Calculations on Pd2Ag2Ga [Fmmm] with DFT (PBEsol) yield a cell volume (20 atoms) of 304.2 Å³.
With SevenNet-l3i5 (machine-learned potential), we obtain for Ti2CrN3 [Immm] a cell volume of 112.1 Å³, a number of atoms in the cell of 12 and a volume per atom of 9.340 Å³.
With r2SCAN meta-GGA, we obtain for BeAl2C2 [P-3m1] a cell volume (5 atoms) of 49.35 Å³.
With r2SCAN meta-GGA, we obtain for Sc2RuHg [P4/mmm] a cell volume of 75.44 Å³ and a number of atoms in the cell of 4.
Calculations on SrNiH3 [P63/mmc] with r2SCAN meta-GGA yield a cell volume of 301.8 Å³ and a number of atoms in the cell of 30.
Calculations on Ta2NbGe6 [C222] with MACE-MPA-0 (machine-learned potential) yield a cell volume of 292.2 Å³, a number of atoms in the cell of 18 and a volume per atom of 16.23 Å³.
Calculations on GaAlB2N4 [P3m1] with DFT (PBEsol) yield a cell volume (8 atoms) of 67.05 Å³.
With r2SCAN+rVV10, we obtain for orthorhombic SiAs2 [Pbam] a cell volume (24 atoms) of 558.5 Å³ and a volume per atom of 23.27 Å³.
Calculations on Tm5Al2Si [Cmcm] with r2SCAN meta-GGA yield a cell volume of 796.2 Å³ and a number of formula units Z of 4.
With r2SCAN+rVV10, we obtain for FrAmCl6 [R-3m] a cell volume (hexagonal axes) of 769.7 Å³, a number of atoms in the cell of 24 and a volume per atom of 32.07 Å³.
Calculations on SnO2 [C2/m] with r2SCAN+SOC yield a cell volume (Z = 6) of 252.0 Å³.
Calculations on YCoGeSi [Cmcm] with r2SCAN meta-GGA yield a cell volume (Z = 4) of 267.2 Å³ and a volume per atom of 16.70 Å³.
Calculations on LaSnAlTiO6 [F-43m] with PET-OMAD-S (machine-learned potential) yield a cell volume (Z = 4) of 453.4 Å³.
Calculations on HfTa2O7 [Pnna] with r2SCAN+rVV10 yield a cell volume (40 atoms) of 483.2 Å³.
With DFT (PBE), we obtain for NaIO2F2 [Cmcm] a cell volume (24 atoms) of 401.3 Å³ and a volume per atom of 16.72 Å³.
With rev-vdW-DF2, we obtain for Pt4Mg3In5 [P-43m] a cell volume (12 atoms) of 262.8 Å³.
Calculations on PbLi4P2 [Cmmm] with rev-vdW-DF2 yield a cell volume of 254.4 Å³ and a number of formula units Z of 2.
With r2SCAN+rVV10, we obtain for CsCdInSb2 [P3m1] a cell volume of 180.7 Å³, a number of atoms in the cell of 5 and a volume per atom of 36.13 Å³.
Calculations on Na3In2Bi3 [Cmcm] with r2SCAN+rVV10 yield a cell volume of 998.4 Å³, a number of atoms in the cell of 32 and a volume per atom of 31.20 Å³.
Calculations on Cs2SrF4 [I4/mmm] with r2SCAN meta-GGA yield a cell volume of 334.9 Å³, a number of formula units Z of 2 and a volume per atom of 23.92 Å³.
Calculations on Ru2Ni2Cu3 [R3m] with PET-OMat-S (machine-learned potential) yield a cell volume (hexagonal axes, Z = 3) of 257.5 Å³ and a volume per atom of 12.26 Å³.
Calculations on BeCd3Se2Te2 [Pmm2] with PET-OMat-S+D3(BJ) (machine-learned potential) yield a cell volume of 224.9 Å³, a number of atoms in the cell of 8 and a volume per atom of 28.12 Å³.
With optB88-vdW, we obtain for Ta7V [R-3m] a cell volume (hexagonal axes, 24 atoms) of 422.8 Å³.
Calculations on YSc3Cu4Si4 [C2/m] with BEEF-vdW yield a cell volume of 401.6 Å³ and a number of atoms in the cell of 24.